Computed values

Within DFT (r2SCAN), tetragonal Rh2NbGa (#139) is found to have a PDOS(EF) of rhodium 4d orbitals per eV per atom of Rh of 0.30, a PDOS(EF) of niobium 4d orbitals per eV per atom of Nb of 0.59, a PDOS(EF) of gallium 4s orbitals per eV per atom of Ga of 0.004 and a PDOS(EF) of gallium 4p orbitals per eV per atom of Ga of 0.14.
tetragonal MgPdAu2 (#119) was studied in DFT (r2SCAN), where its PDOS(EF) of palladium 4d orbitals per eV per atom of Pd equals 0.15 and its PDOS(EF) of gold 5d orbitals per eV per atom of Au equals 0.052.
hexagonal SrAu3Zn2 (#191) was studied in DFT (r2SCAN), where its PDOS(EF) of strontium 4d orbitals per eV per atom of Sr equals 0.53, its PDOS(EF) of gold 5d orbitals per eV per atom of Au equals 0.068 and its PDOS(EF) of zinc 3d orbitals per eV per atom of Zn equals 0.008.
orthorhombic Pd6Pt5Sn (#65) was studied in DFT (r2SCAN), where its PDOS(EF) of palladium 4d orbitals per eV per atom of Pd equals 0.96, its PDOS(EF) of platinum 5d orbitals per eV per atom of Pt equals 1.15, its PDOS(EF) of tin 5s orbitals per eV per atom of Sn equals 0.10 and its PDOS(EF) of tin 5p orbitals per eV per atom of Sn equals 0.15.
DyCo2B2 (I4/mmm) was studied in DFT (r2SCAN), where its PDOS(EF) of dysprosium 5d orbitals per eV per atom of Dy equals 0.32, its PDOS(EF) of cobalt 3d orbitals per eV per atom of Co equals 0.35 and its PDOS(EF) of boron 2p orbitals per eV per atom of B equals 0.14.
cubic Rh2NiSi (#225) was studied in DFT (r2SCAN), where its PDOS(EF) of rhodium 4d orbitals per eV per atom of Rh equals 0.48, its PDOS(EF) of nickel 3d orbitals per eV per atom of Ni equals 1.06 and its PDOS(EF) of silicon 3p orbitals per eV per atom of Si equals 0.095.
Within r²SCAN+rVV10, trigonal BaLaCu2Sb2 (#164) is found to have a PDOS(EF) of barium 5d orbitals per eV per atom of Ba of 0.73, a PDOS(EF) of lanthanum 5d orbitals per eV per atom of La of 1.41, a PDOS(EF) of lanthanum 4f orbitals per eV per atom of La of 0.090, a PDOS(EF) of copper 3d orbitals per eV per atom of Cu of 0.047, a PDOS(EF) of antimony 5s orbitals per eV per atom of Sb of 0.003 and a PDOS(EF) of antimony 5p orbitals per eV per atom of Sb of 0.11.
MgHf4InN2 (P-6m2) was studied in DFT (r2SCAN), where its PDOS(EF) of hafnium 5d orbitals per eV per atom of Hf equals 0.67, its PDOS(EF) of indium 5s orbitals per eV per atom of In equals 0.023, its PDOS(EF) of indium 5p orbitals per eV per atom of In equals 0.16 and its PDOS(EF) of nitrogen 2p orbitals per eV per atom of N equals 0.064.
Within DFT (r2SCAN), Y3PtZn3 (Imm2) is found to have a PDOS(EF) of yttrium 4d orbitals per eV per atom of Y of 1.11, a PDOS(EF) of platinum 5d orbitals per eV per atom of Pt of 0.15 and a PDOS(EF) of zinc 3d orbitals per eV per atom of Zn of 0.011.
Within DFT (r2SCAN), tetragonal Ba2PdPt3Sb4 (#115) is found to have a PDOS(EF) of barium 5d orbitals per eV per atom of Ba of 0.43, a PDOS(EF) of palladium 4d orbitals per eV per atom of Pd of 0.42, a PDOS(EF) of platinum 5d orbitals per eV per atom of Pt of 0.36, a PDOS(EF) of antimony 5s orbitals per eV per atom of Sb of 0.068 and a PDOS(EF) of antimony 5p orbitals per eV per atom of Sb of 0.51.
Within DFT (r2SCAN), tetragonal Y2MnGa8 (#123) is found to have a PDOS(EF) of yttrium 4d orbitals per eV per atom of Y of 0.37, a PDOS(EF) of manganese 3d orbitals per eV per atom of Mn of 0.61, a PDOS(EF) of gallium 4s orbitals per eV per atom of Ga of 0.055 and a PDOS(EF) of gallium 4p orbitals per eV per atom of Ga of 0.20.
orthorhombic RuPtGaAl (#47) was studied in DFT (r2SCAN), where its PDOS(EF) of ruthenium 4d orbitals per eV per atom of Ru equals 0.34, its PDOS(EF) of platinum 5d orbitals per eV per atom of Pt equals 0.096, its PDOS(EF) of gallium 4s orbitals per eV per atom of Ga equals 0.012, its PDOS(EF) of gallium 4p orbitals per eV per atom of Ga equals 0.096 and its PDOS(EF) of aluminum 3p orbitals per eV per atom of Al equals 0.093.
Within r²SCAN+rVV10, monoclinic Eu2GaI (#11) is found to have a PDOS(EF) of europium 5d orbitals per eV per atom of Eu of 0.36, a PDOS(EF) of europium 4f orbitals per eV per atom of Eu of 0.40, a PDOS(EF) of gallium 4s orbitals per eV per atom of Ga of 0.004, a PDOS(EF) of gallium 4p orbitals per eV per atom of Ga of 0.30 and a PDOS(EF) of iodine 5p orbitals per eV per atom of I of 0.018.
monoclinic Zr2NiAl (#11) was studied in DFT (r2SCAN), where its PDOS(EF) of zirconium 4d orbitals per eV per atom of Zr equals 0.95, its PDOS(EF) of nickel 3d orbitals per eV per atom of Ni equals 0.45 and its PDOS(EF) of aluminum 3p orbitals per eV per atom of Al equals 0.20.
Within DFT (r2SCAN), HfNi4Ag (F-43m) is found to have a PDOS(EF) of hafnium 5d orbitals per eV per atom of Hf of 0.25, a PDOS(EF) of nickel 3d orbitals per eV per atom of Ni of 0.76 and a PDOS(EF) of silver 4d orbitals per eV per atom of Ag of 0.032.
rhombohedral K3Ce3MnS8 (#166) was studied in r²SCAN+rVV10, where its PDOS(EF) of cerium 5d orbitals per eV per atom of Ce equals 0.015, its PDOS(EF) of cerium 4f orbitals per eV per atom of Ce equals 4.68, its PDOS(EF) of manganese 3d orbitals per eV per atom of Mn equals 0.17 and its PDOS(EF) of sulfur 3p orbitals per eV per atom of S equals 0.054.